{"formula": "amorphous Ga64In36 oxide", "xc": "r2SCAN+rVV10", "remark": "a learned potential made the glass", "vibrational entropy at 300 K [k_B per atom]": 2.45, "zero-point energy [meV/atom]": 67.4}
{"formula": "glassy Si0.77K0.23O1.655", "xc": "r2SCAN+rVV10", "remark": "a learned potential made the glass", "vibrational entropy at 300 K [k_B per atom]": 2.04, "zero-point energy [meV/atom]": 95.4}
{"formula": "glassy Ta0.52Ba0.19Ti0.17Nb0.12O2.13", "xc": "r2SCAN+rVV10", "remark": "a learned potential made the glass", "vibrational entropy at 300 K [k_B per atom]": 2.57, "zero-point energy [meV/atom]": 68.7}
{"formula": "glassy Hf0.72Ti0.28O2", "xc": "r2SCAN+rVV10", "remark": "a learned potential made the glass", "vibrational entropy at 300 K [k_B per atom]": 2.32, "zero-point energy [meV/atom]": 70.1}
{"formula": "amorphous Co71B15Hf14", "xc": "r2SCAN meta-GGA", "remark": "a learned potential made the glass", "vibrational entropy at 300 K [k_B per atom]": 3.43, "zero-point energy [meV/atom]": 42.9}
{"formula": "glassy As0.11Te0.5Se0.39", "xc": "r2SCAN+rVV10", "remark": "a learned potential made the glass", "vibrational entropy at 300 K [k_B per atom]": 5.72, "zero-point energy [meV/atom]": 20.1}
{"formula": "melt-quenched amorphous Fe0.66Co0.2Y0.14", "xc": "r2SCAN meta-GGA", "remark": "a learned potential made the glass", "vibrational entropy at 300 K [k_B per atom]": 3.80, "zero-point energy [meV/atom]": 34.0}
{"formula": "amorphous Ta73Ti19Zr8 oxide", "xc": "r2SCAN+rVV10", "remark": "a learned potential made the glass", "vibrational entropy at 300 K [k_B per atom]": 2.36, "zero-point energy [meV/atom]": 72.3}
{"formula": "glassy In0.38Ga0.33Zn0.29O1.35", "xc": "r2SCAN+rVV10", "remark": "a learned potential made the glass", "vibrational entropy at 300 K [k_B per atom]": 2.62, "zero-point energy [meV/atom]": 62.9}
{"formula": "amorphous In6Se67S27", "xc": "r2SCAN+rVV10", "remark": "a learned potential made the glass", "vibrational entropy at 300 K [k_B per atom]": 4.99, "zero-point energy [meV/atom]": 28.7}
{"formula": "glassy Ga0.29In0.29Si0.29Zn0.13O1.58", "xc": "r2SCAN+rVV10", "remark": "a learned potential made the glass", "vibrational entropy at 300 K [k_B per atom]": 2.29, "zero-point energy [meV/atom]": 77.6}
{"formula": "amorphous Zr60Ba40 oxide", "xc": "r2SCAN+rVV10", "remark": "a learned potential made the glass", "vibrational entropy at 300 K [k_B per atom]": 2.87, "zero-point energy [meV/atom]": 58.0}